Calculated properties

| crystal | symmetry | functional | result |
|---|---|---|---|
| rhombohedral lanthanum lead iodide La2PbI2 | R-3m, no. 166 | rev-vdW-DF2 | unit cell volume (hexagonal axes, 15 atoms) 601.5 Å³ |
| Eu4As2O | I4/mmm | r²SCAN+rVV10 | unit cell volume 351.3 Å³; number of atoms in the cell 14; volume per atom 25.09 Å³ |
| Co2Pt5Ni5 | C2/m | SevenNet-0 (machine-learned potential) | unit cell volume 311.0 Å³; number of formula units Z 2 |
| trigonal lanthanum indium germanide La3In2Ge | P-3m1, no. 164 | r²SCAN+SOC | unit cell volume (6 atoms) 175.1 Å³ |
| rhombohedral As6B7N | R3, no. 146 | DFT-PBEsol | unit cell volume (hexagonal axes, 42 atoms) 512.3 Å³ |
| MnCo2Sn3 | Cmmm | DFT-r2SCAN | unit cell volume (Z = 2) 213.2 Å³; volume per atom 17.77 Å³ |
| monoclinic sodium zinc titanium oxide Na2ZnTiO4 | Pc, no. 7 | DFT-r2SCAN | unit cell volume 219.4 Å³; number of formula units Z 2 |
| trigonal Hf2S4Se2Sn | P3m1, no. 156 | rev-vdW-DF2 | unit cell volume 210.6 Å³; number of atoms in the cell 9 |